DFT results

When Sr6HfSe8 (Fm-3m) is calculated with DFT-r2SCAN, the net moment is 0.00 μB/formula unit.

When LiRb2AsO4 (Cmc2_1) is calculated with DFT-r2SCAN, the net moment is 0.00 μB/formula unit.

We ran DFT-PBE on Ga2GeTe (I-42d) and found that its net moment is 0.00 μB/formula unit.

We ran LDA+U on MnPTe3 (C2) and found that its net moment is 0.11 μB/formula unit.